First-principles data

Calculations on HgZn3Te4 in R3m with PBEsol yield a softest optical mode frequency at q = 0 (negative if unstable) of 22.34 cm⁻¹.
Calculations on V3Mn2Fe in P4/mmm with MACE-MPA-0 (machine-learned potential) yield a softest optical mode frequency at q = 0 (negative if unstable) of 119.7 cm⁻¹.
Calculations on ordered Cd0.5Mg0.5S0.75Se0.25 in Pmm2 with HSE06 yield a softest optical mode frequency at q = 0 (negative if unstable) of 47.76 cm⁻¹.
With HSE06, we obtain for Ag2NaInBr4 in P2/m (on the lattice of K2NaInBr4) a softest optical mode frequency at q = 0 (negative if unstable) of -63.17 cm⁻¹.
Calculations on NaMgAuF6 in P312 with SevenNet-l3i5 (machine-learned potential) yield a softest optical mode frequency at q = 0 (negative if unstable) of -106.5 cm⁻¹.
Calculations on α-rhombohedral boron with r2SCAN+D4 yield a softest optical mode frequency at q = 0 (negative if unstable) of 490.7 cm⁻¹, an orientationally averaged electronic relative permittivity εr,∞ of 9.026, a mean long-wavelength refractive index of 3.004 and a birefringence (ne − no) of -0.429. As measured, B (beta-rhombohedral, R-3m) has an electronic permittivity of 8.4 (polycrystal, short-wavelength side of the 21 um absorption band). As measured, B (β-B, R-3m) has a refractive index of 3.2 (at 1000 nm).
With PET-MAD-S 1.6 (machine-learned potential), we obtain for CdZn5S5Se in P3m1 a softest optical mode frequency at q = 0 (negative if unstable) of 32.27 cm⁻¹, an orientation-averaged phonon thermal conductivity at 300 K of 9.095 W/m-K, a κph(300 K) perpendicular to the c axis of 10.01 W/m-K, a lattice thermal conductivity in the c direction at 300 K of 7.270 W/m-K and an average lattice thermal conductivity of the isotopically pure crystal at 300 K of 9.511 W/m-K.
Calculations on PbCd3Se3Te in Pmm2 (-3% biaxial strain parallel to (010)) with PBEsol yield a softest optical mode frequency at q = 0 (negative if unstable) of 16.77 cm⁻¹, an orientationally averaged electronic relative permittivity εr,∞ of 7.970 and a mean long-wavelength refractive index of 2.823.
With r2SCAN, we obtain for NaMoCl6 in R-3 (under uniaxial strain of +3% in the [0001] direction, other dimensions fixed) a softest optical mode frequency at q = 0 (negative if unstable) of -377.7 cm⁻¹.
Calculations on Ca2Ag3La in P4/mmm with SevenNet-0 (machine-learned potential) yield a softest optical mode frequency at q = 0 (negative if unstable) of 43.53 cm⁻¹.
With PBEsol, we obtain for YPd5Si in P4/mmm a softest optical mode frequency at q = 0 (negative if unstable) of 96.11 cm⁻¹, a ρab (phonon-limited, 300 K) of 5.648 micro-ohm cm, a c-axis ρe-ph at 300 K of 7.223 micro-ohm cm, an electron-phonon coupling constant λ of 0.076 and a mean free path of electrons at 300 K of 46.62 nm.
With BLYP, we obtain for LiScNiSi in F-43m (ε_biax = +2.4% in the (001) plane, all other strains zero) (remark: doubtful: the differences between the cells may be largely numerical noise or rounding) a softest optical mode frequency at q = 0 (negative if unstable) of 168.8 cm⁻¹.
Calculations on ZrNiCuZn in F-43m with PET-OMat-S (machine-learned potential) yield a softest optical mode frequency at q = 0 (negative if unstable) of 108.0 cm⁻¹.
With r2SCAN, we obtain for Ba2Pb2P2O in I4/mmm (remark: doubtful) a softest optical mode frequency at q = 0 (negative if unstable) of -102.8 cm⁻¹.
With PBEsol, we obtain for zinc metagermanate in P-1 a softest optical mode frequency at q = 0 (negative if unstable) of 72.63 cm⁻¹, an orientationally averaged electronic relative permittivity εr,∞ of 3.386 and a mean long-wavelength refractive index of 1.840.
With HSE06, we obtain for CoInSi in P21/m (+1% biaxial strain parallel to (010)) a softest optical mode frequency at q = 0 (negative if unstable) of 107.4 cm⁻¹.
Calculations on Mg2Pd3Sb in P-3m1 (-2.4% biaxial strain parallel to (0001)) with HSE06 yield a softest optical mode frequency at q = 0 (negative if unstable) of 75.52 cm⁻¹.
Calculations on FePt2Ni in P4/mmm (-0.75% uniaxial strain along [001]) with EAM (force field) yield a softest optical mode frequency at q = 0 (negative if unstable) of 101.8 cm⁻¹.
Calculations on zinc aluminum selenide in I-42m (+2% biaxial strain parallel to (110)) with HISS yield a softest optical mode frequency at q = 0 (negative if unstable) of 94.46 cm⁻¹.
With rVV10, we obtain for 1T-niobium diselenide in P-3m1 (under an applied pressure of 8 GPa) a softest optical mode frequency at q = 0 (negative if unstable) of 154.1 cm⁻¹.
With r2SCAN, we obtain for BaPt in P63/mmc a softest optical mode frequency at q = 0 (negative if unstable) of 53.79 cm⁻¹.
Calculations on ScFClI in R3m with SevenNet-l3i5+D3(BJ) (machine-learned potential) yield a softest optical mode frequency at q = 0 (negative if unstable) of 79.41 cm⁻¹.
With r2SCAN, we obtain for ZnCd2S3 in P-3m1 a softest optical mode frequency at q = 0 (negative if unstable) of 46.38 cm⁻¹.
With GAM, we obtain for KAg3TiSe4 in P-43m a softest optical mode frequency at q = 0 (negative if unstable) of 31.63 cm⁻¹, an orientationally averaged electronic relative permittivity εr,∞ of 4.996, a mean long-wavelength refractive index of 2.235 and a birefringence (ne − no) of 0.000.
With PET-MAD-S 1.6 (machine-learned potential), we obtain for NbCu in P4/mmm a softest optical mode frequency at q = 0 (negative if unstable) of 178.8 cm⁻¹.
Calculations on chromium diarsenide in P-6m2 with r2SCAN yield a softest optical mode frequency at q = 0 (negative if unstable) of 171.4 cm⁻¹.
With MACE-MPA-0 (machine-learned potential), we obtain for V4Ni in C2/m a softest optical mode frequency at q = 0 (negative if unstable) of 100.3 cm⁻¹.
With EAM (force field), we obtain for Co2Pt5Ni5 in C2/m a softest optical mode frequency at q = 0 (negative if unstable) of 82.71 cm⁻¹.
Calculations on In4Al3PAs6 in R3m with PBEsol yield a softest optical mode frequency at q = 0 (negative if unstable) of 28.26 cm⁻¹.
With r2SCAN, we obtain for Sn3HfO8 in Immm a softest optical mode frequency at q = 0 (negative if unstable) of 73.93 cm⁻¹, an orientation-averaged phonon thermal conductivity at 300 K of 27.73 W/m-K and an average lattice thermal conductivity of the isotopically pure crystal at 300 K of 28.56 W/m-K.
Calculations on NbAuLi in Cmme with SevenNet-0 (machine-learned potential) (remark: doubtful: it relaxed to a cell whose proportions differ from the given one's by over 8%) yield a softest optical mode frequency at q = 0 (negative if unstable) of 50.72 cm⁻¹.
Calculations on La2PtAl in Amm2 with PBEsol yield a softest optical mode frequency at q = 0 (negative if unstable) of 45.58 cm⁻¹.